Simulation summary

When Sr2CaGe2N2 (P21/m) is calculated with isotropic Eliashberg theory in r2SCAN, the superconducting T$_c$ within the isotropic approximation to Eliashberg theory is 0.0 K.
We ran isotropic Eliashberg theory in r2SCAN on ScMo$_2$ (Fd$\bar{3}$m, cubic) and found that its superconducting T$_c$ within the isotropic approximation to Eliashberg theory is 2.7 K.
We ran isotropic Eliashberg theory in r2SCAN on YZr2N3 (P4/mmm) (spin-orbit: if heavy) and found that its superconducting T$_c$ within the isotropic approximation to Eliashberg theory is 11.1 K.